Simulation summary

compound & symmetry & theory & result \\
\hline
NbSe$_{8}$Ta$_{2}$W & Pmm2, #25 & rev-vdW-DF2 & unit-cell volume (12 atoms) 261.1 Å³; volume per atom 21.76 Å³ \\
zinc-blende CSi & - & PBE & unit-cell volume (8 atoms) 84.53 Å³ \\
AgNaS & P4/nmm, #129 & r2SCAN & unit-cell volume (Z = 2) 118.0 Å³ \\
AsAu$_{3}$Ba$_{2}$Sn$_{4}$ & P$\bar{4}$m2, #115 & vdW-DF-cx & unit-cell volume 260.5 Å³; number of formula units Z 1; volume per atom 26.05 Å³ \\
AsCa$_{2}$Cd$_{2}$I$_{2}$Sb & Fmm2, #42 & MS2 & unit-cell volume (32 atoms) 1302 Å³; volume per atom 40.68 Å³ \\
MgNa$_{2}$Pt$_{3}$ & R$\bar{3}$m, #166 & r2SCAN & unit-cell volume (hexagonal axes) 325.4 Å³; number of atoms in the cell 18 \\
Ge$_{2}$Pt & Pnnm, #58 & SevenNet-0 (machine-learned potential) & unit-cell volume (6 atoms) 110.2 Å³; volume per atom 18.36 Å³ \\
PbCdSn3Te5 & Cm & PET-OMat-S (machine-learned potential) & unit-cell volume (Z = 2) 652.9 Å³ \\